Simulation summary

Within DFT-r2SCAN, orthorhombic La2RhGe3 (Fmmm, orthorhombic) is found to have an imaginary part of the interband dielectric function at 3 eV of 14 and an imaginary part of the interband dielectric function at 5 eV of 9.7.
Within DFT-r2SCAN, cubic La3Ni4Ga4 (I-43m, cubic) is found to have a spontaneous magnetization of 0.071 T and a spin polarization P at the Fermi energy of 66 %.
Within DFT-r2SCAN, orthorhombic Sr6Pt(CN2)2N3 (P21212, orthorhombic) is found to have a magnitude of the Pt spin magnetic moment with spin-orbit coupling of 0.26 Bohr magnetons.
Within r2SCAN with HSE06 band edges, antisite Sb on the O sublattice in hexagonal Sr3SbBO3 (P63/mmc, hexagonal) is found to have an emission FWHM at 300 K for hole capture in charge state -1 of 0.40 eV.